We ran r2SCAN on TaNiCu (#187) and found that its Ta 5d projected DOS at the Fermi level (states/eV per Ta atom) is 0.90, its Ni 3d projected DOS at the Fermi level (states/eV per Ni atom) is 0.65 and its Cu 3d projected DOS at the Fermi level (states/eV per Cu atom) is 0.093.
When Zr2ON2 (#1) is calculated with HSE06, the theoretical minimum direct band gap is 2.88 eV and the theoretical Eg^SOC is 2.65 eV.
We ran r2SCAN on FeCoSn2 (P2/m) and found that its Fe 3d projected DOS at the Fermi level (states/eV per Fe atom) is 0.51, its Co 3d projected DOS at the Fermi level (states/eV per Co atom) is 0.53, its Sn 5s projected DOS at the Fermi level (states/eV per Sn atom) is 0.023 and its Sn 5p projected DOS at the Fermi level (states/eV per Sn atom) is 0.17.
We ran r2SCAN on ordered Hf0.5Zr0.5N (#194) and found that its average phonon frequency of the Hf atoms is 149 1/cm, its average phonon frequency of the Zr atoms is 227 1/cm and its average phonon frequency of the N atoms is 518 1/cm.
We ran r2SCAN on LiNbO3-type LiTaO3 (temperature: 600 K) and found that its median mean free path of heat carriers is 7.9 nm, its median vg (heat carriers) is 3.1 km/s and its κ-weighted median phonon relaxation time is 2.5 ps.
We ran r2SCAN on CaIr6Al12 (#166) and found that its theoretical bandgap energy is 0.0 eV.
We ran r2SCAN+U on Y2NiFeO6 (P21/c) (remark: metallic, and in good metals electrons carry most of the heat) and found that its Pugh's ratio B/G is 2.46, its longitudinal sound velocity vL is 6.96 km/s, its transverse acoustic velocity is 3.57 km/s, its average elastic wave velocity vm is 4.00 km/s, its TD is 536 K and its κL,min is 1.6 W/mK.
When SrRh2(SeO3)4 (#10) (temperature: 300 K) is calculated with r2SCAN, the force from third-order IFCs as % of that from second-order IFCs at classical thermal displacements is 15, the percentage share of four-phonon interactions in the scattering of heat-conducting phonons is 13 and the percentage of κ_lat carried by phonon coherences is 6.
We ran r2SCAN on Ga/In site exchange in ordered In0.75Ga0.25P (#215) (charge: 0) and found that its swap energy ΔE_swap for two nearby atoms is -0.06 eV.
We ran HSE06 on K4AuI2Cl (Imma) and found that its ρ is 3.273 g/cm^3, its mean nearest-neighbour (NN) spacing is 3.374 Å, its unit cell dimension a is 9.720 Å, its lattice parameter b is 9.747 Å and its lattice parameter c is 13.77 Å.
When scheelite-type ErVO4 (temperature: 300 K) is calculated with r2SCAN, the a-axis κph within one 100 nm crystallite is 4.7 W/mK, the lattice thermal conductivity along the b axis within a single 100 nm grain is 4.7 W/mK and the lattice thermal conductivity along the c axis within a single 100 nm grain is 4.0 W/mK.
We ran r2SCAN on Mg2PAt (#122) and found that its static k value is 9.
We ran r2SCAN on Rb2Pd3PtO6 (#166) and found that its formation energy from the elements is -0.9 eV per atom.
We ran r2SCAN on LiYF4 (#88) and found that its mean surface energy of the equilibrium morphology is 0.67 J/m^2, its Wulff area fraction of the main facet family is 58 %, its flatness of the equilibrium crystal habit is 1, its elongation of the equilibrium crystal habit is 1.14, its particle sphericity from the Wulff construction is 0.93 and its formation energy E_f of 5 nm NPs is -3.994 eV per atom.
We ran r2SCAN+rVV10 on CuHf4S8 (#216) and found that its 555 nm reflectivity contrast between light polarizations is 0 points.
We ran r2SCAN+rVV10 on the SiClF3 (12-32) surface (#160) and found that its γ_surf is 0.1 J/m^2.